DFT results

defect stannite HgIn2Te4 was studied in revPBE, where its conventional cell volume (14 atoms) equals 542.8 Å³ and its volume per atom equals 38.77 Å³.